Computed values

triclinic As2BrClHg3 [P1] was studied in rVV10, where its unit-cell volume (Z = 1) equals 212.3 Å³.
cubic Au [Im-3m] was studied in PW91, where its cell volume V equals 35.76 Å³, its number of atoms in the cell equals 2 and its volume per atom equals 17.88 Å³.
cubic CdTe [F-43m] was studied in DFT (PBE), where its volume of the unit cell equals 290.8 Å³ and its number of formula units Z equals 4.
Within OFR2, B2 YRh [Pm-3m] is found to have a cell volume V of 39.08 Å³, a number of formula units Z of 1 and a volume per atom of 19.54 Å³.
Within DFT (r2SCAN), tetragonal MoNbTiZn [P4mm] is found to have a conventional cell volume (4 atoms) of 64.02 Å³.
Within DFT (PBEsol), cubic Ba6HfO8 [Fm-3m] is found to have a volume of the unit cell of 1212 Å³ and a number of formula units Z of 4.
Within DFT (PBEsol), tetragonal Cu24Li5PtZr6 [P-4m2] is found to have a unit-cell volume of 485.6 Å³ and a number of atoms in the cell of 36.
alpha-AlH3 was studied in DFT-LDA, where its unit cell volume (hexagonal axes, 24 atoms) equals 186.3 Å³.
arsenopyrite-type CoSb2 was studied in DFT (PBEsol), where its unit cell volume (Z = 4) equals 234.6 Å³.
Within DFT (PBEsol), triclinic Fe6Mn3Ni4Pd2 [P-1] (remark: doubtful) is found to have a cell volume V of 165.0 Å³, a number of atoms in the cell of 15 and a volume per atom of 11.00 Å³.
Within SevenNet-0 (machine-learned potential), cubic As3Ga4Sb [P-43m] is found to have a conventional cell volume of 201.3 Å³, a number of formula units Z of 1 and a volume per atom of 25.17 Å³.
Within r²SCAN+rVV10, hexagonal AgKSe [P6_3/mmc] is found to have a volume of the conventional unit cell of 158.6 Å³, a number of atoms in the cell of 6 and a volume per atom of 26.43 Å³.